{"formula": "Y3La4SrSe8", "sg": "R-3m", "xc": "r2SCAN+rVV10", "energy above the convex hull [meV per atom]": 26, "atomization energy per atom [eV atom⁻¹]": 5.52, "total density of states (TDOS) at E_F [per eV per atom]": 0.55, "bare linear specific-heat coefficient γ_b [mJ/(mol K²)]": 20.8, "ρ [g/cc]": 6.04}
{"formula": "AlGa6Zn2", "sg": "R3", "xc": "r2SCAN", "energy above the convex hull [meV per atom]": 109, "atomization energy per atom [eV atom⁻¹]": 2.51, "total density of states (TDOS) at E_F [per eV per atom]": 0.35, "bare linear specific-heat coefficient γ_b [mJ/(mol K²)]": 7.38, "ρ [g/cc]": 5.96}
{"formula": "Zr6FeCo", "sg": "Amm2", "xc": "r2SCAN", "energy above the convex hull [meV per atom]": 52, "atomization energy per atom [eV atom⁻¹]": 5.51, "total density of states (TDOS) at E_F [per eV per atom]": 0.84, "bare linear specific-heat coefficient γ_b [mJ/(mol K²)]": 15.84, "ρ [g/cc]": 6.86}
{"formula": "WMn2Se4", "sg": "P1", "xc": "r2SCAN", "energy above the convex hull [meV per atom]": 258, "atomization energy per atom [eV atom⁻¹]": 4.05, "total density of states (TDOS) at E_F [per eV per atom]": 0.25, "bare linear specific-heat coefficient γ_b [mJ/(mol K²)]": 4.13, "ρ [g/cc]": 6.59, "DFT+SOC formation energy [eV atom⁻¹]": -0.534}
{"formula": "ZnNi3Si2", "sg": "P6/mmm", "xc": "r2SCAN", "energy above the convex hull [meV per atom]": 31, "atomization energy per atom [eV atom⁻¹]": 4.54, "total density of states (TDOS) at E_F [per eV per atom]": 0.48, "bare linear specific-heat coefficient γ_b [mJ/(mol K²)]": 6.78, "ρ [g/cc]": 6.41}
{"formula": "PdSrTe", "sg": "P-6m2", "xc": "r2SCAN+rVV10", "energy above the convex hull [meV per atom]": 83, "atomization energy per atom [eV atom⁻¹]": 4.24, "total density of states (TDOS) at E_F [per eV per atom]": 0.11, "bare linear specific-heat coefficient γ_b [mJ/(mol K²)]": 0.78, "ρ [g/cc]": 6.76, "DFT+SOC formation energy [eV atom⁻¹]": -1.267}
{"formula": "Bi3Ga3Sc10", "sg": "P-62m", "xc": "r2SCAN", "energy above the convex hull [meV per atom]": 9, "atomization energy per atom [eV atom⁻¹]": 4.14, "total density of states (TDOS) at E_F [per eV per atom]": 0.56, "bare linear specific-heat coefficient γ_b [mJ/(mol K²)]": 21.0, "ρ [g/cc]": 5.90, "DFT+SOC formation energy [eV atom⁻¹]": -0.644}
{"formula": "Sn4Ir3NiBa2", "sg": "P-4m2", "xc": "r2SCAN", "energy above the convex hull [meV per atom]": 55, "atomization energy per atom [eV atom⁻¹]": 4.75, "total density of states (TDOS) at E_F [per eV per atom]": 0.74, "bare linear specific-heat coefficient γ_b [mJ/(mol K²)]": 17.3, "ρ [g/cc]": 9.91, "DFT+SOC formation energy [eV atom⁻¹]": -0.428}
{"formula": "Ru11Mn4V9", "sg": "Cmmm", "xc": "r2SCAN", "energy above the convex hull [meV per atom]": 5, "atomization energy per atom [eV atom⁻¹]": 5.50, "total density of states (TDOS) at E_F [per eV per atom]": 0.51, "bare linear specific-heat coefficient γ_b [mJ/(mol K²)]": 29.0, "ρ [g/cc]": 9.14}
{"formula": "Zr2HfSc3", "sg": "Pmmn", "xc": "r2SCAN", "energy above the convex hull [meV per atom]": 82, "atomization energy per atom [eV atom⁻¹]": 4.90, "total density of states (TDOS) at E_F [per eV per atom]": 1.24, "bare linear specific-heat coefficient γ_b [mJ/(mol K²)]": 17.52, "ρ [g/cc]": 5.76, "DFT+SOC formation energy [eV atom⁻¹]": 0.064}
{"formula": "InNi15Mn4", "sg": "P4/mmm", "xc": "r2SCAN", "energy above the convex hull [meV per atom]": 20, "atomization energy per atom [eV atom⁻¹]": 4.42, "total density of states (TDOS) at E_F [per eV per atom]": 0.49, "bare linear specific-heat coefficient γ_b [mJ/(mol K²)]": 23.2, "ρ [g/cc]": 8.80}
{"formula": "Sr3Au2Sn7", "sg": "P2/m", "xc": "r2SCAN", "energy above the convex hull [meV per atom]": 59, "atomization energy per atom [eV atom⁻¹]": 3.42, "total density of states (TDOS) at E_F [per eV per atom]": 0.32, "bare linear specific-heat coefficient γ_b [mJ/(mol K²)]": 9.1, "ρ [g/cc]": 7.32, "DFT+SOC formation energy [eV atom⁻¹]": -0.505}
{"formula": "Pd9TaY2", "sg": "P4/mmm", "xc": "r2SCAN", "energy above the convex hull [meV per atom]": 0.0, "atomization energy per atom [eV atom⁻¹]": 5.19, "total density of states (TDOS) at E_F [per eV per atom]": 0.13, "bare linear specific-heat coefficient γ_b [mJ/(mol K²)]": 3.7, "ρ [g/cc]": 11.07, "DFT+SOC formation energy [eV atom⁻¹]": -0.762}
{"formula": "Sc3ZnO", "sg": "P63/m", "xc": "r2SCAN", "energy above the convex hull [meV per atom]": 62, "atomization energy per atom [eV atom⁻¹]": 4.73, "total density of states (TDOS) at E_F [per eV per atom]": 0.29, "bare linear specific-heat coefficient γ_b [mJ/(mol K²)]": 3.40, "ρ [g/cc]": 4.30}
{"formula": "BaIr2Ga9", "sg": "P6/mmm", "xc": "r2SCAN", "energy above the convex hull [meV per atom]": 13, "atomization energy per atom [eV atom⁻¹]": 3.95, "total density of states (TDOS) at E_F [per eV per atom]": 0.15, "bare linear specific-heat coefficient γ_b [mJ/(mol K²)]": 4.2, "ρ [g/cc]": 8.28, "DFT+SOC formation energy [eV atom⁻¹]": -0.459}
{"formula": "CuRh2Mg3Y3", "sg": "P-62m", "xc": "r2SCAN", "energy above the convex hull [meV per atom]": 4, "atomization energy per atom [eV atom⁻¹]": 4.09, "total density of states (TDOS) at E_F [per eV per atom]": 0.65, "bare linear specific-heat coefficient γ_b [mJ/(mol K²)]": 13.86, "ρ [g/cc]": 5.42}
{"formula": "Al4PtNi15", "sg": "P4/mmm", "xc": "r2SCAN", "energy above the convex hull [meV per atom]": 31, "atomization energy per atom [eV atom⁻¹]": 4.83, "total density of states (TDOS) at E_F [per eV per atom]": 0.76, "bare linear specific-heat coefficient γ_b [mJ/(mol K²)]": 35.8, "ρ [g/cc]": 8.81, "DFT+SOC formation energy [eV atom⁻¹]": -0.343}
{"formula": "Ga2RhLa8", "sg": "C2/m", "xc": "r2SCAN", "energy above the convex hull [meV per atom]": 39, "atomization energy per atom [eV atom⁻¹]": 4.28, "total density of states (TDOS) at E_F [per eV per atom]": 0.85, "bare linear specific-heat coefficient γ_b [mJ/(mol K²)]": 22.0, "ρ [g/cc]": 6.77}
{"formula": "In4Ag2Ba", "sg": "Cmmm", "xc": "r2SCAN", "energy above the convex hull [meV per atom]": 92, "atomization energy per atom [eV atom⁻¹]": 2.76, "total density of states (TDOS) at E_F [per eV per atom]": 0.34, "bare linear specific-heat coefficient γ_b [mJ/(mol K²)]": 5.67, "ρ [g/cc]": 7.25}
{"formula": "Al2Ir2Ca3", "sg": "Pbcm", "xc": "r2SCAN", "energy above the convex hull [meV per atom]": 30, "atomization energy per atom [eV atom⁻¹]": 4.57, "total density of states (TDOS) at E_F [per eV per atom]": 0.42, "bare linear specific-heat coefficient γ_b [mJ/(mol K²)]": 7.00, "ρ [g/cc]": 5.89, "DFT+SOC formation energy [eV atom⁻¹]": -0.600}
{"formula": "Sn4As3Se", "sg": "C2/m", "xc": "r2SCAN+rVV10", "energy above the convex hull [meV per atom]": 34, "atomization energy per atom [eV atom⁻¹]": 3.37, "total density of states (TDOS) at E_F [per eV per atom]": 0.45, "bare linear specific-heat coefficient γ_b [mJ/(mol K²)]": 8.56, "ρ [g/cc]": 6.70, "DFT+SOC formation energy [eV atom⁻¹]": -0.150}
{"formula": "In2Ag2Mg5", "sg": "Cmce", "xc": "r2SCAN", "energy above the convex hull [meV per atom]": 99, "atomization energy per atom [eV atom⁻¹]": 2.19, "total density of states (TDOS) at E_F [per eV per atom]": 0.37, "bare linear specific-heat coefficient γ_b [mJ/(mol K²)]": 7.74, "ρ [g/cc]": 4.71}
{"formula": "AgCu2Pd2Y", "sg": "Imm2", "xc": "r2SCAN", "energy above the convex hull [meV per atom]": 0.0, "atomization energy per atom [eV atom⁻¹]": 4.32, "total density of states (TDOS) at E_F [per eV per atom]": 0.26, "bare linear specific-heat coefficient γ_b [mJ/(mol K²)]": 3.66, "ρ [g/cc]": 9.19}
{"formula": "Cu3Ta14S24", "sg": "P1", "xc": "r2SCAN", "energy above the convex hull [meV per atom]": 0.0, "atomization energy per atom [eV atom⁻¹]": 5.90, "total density of states (TDOS) at E_F [per eV per atom]": 0.24, "bare linear specific-heat coefficient γ_b [mJ/(mol K²)]": 23.0, "ρ [g/cc]": 7.88, "DFT+SOC formation energy [eV atom⁻¹]": -1.160}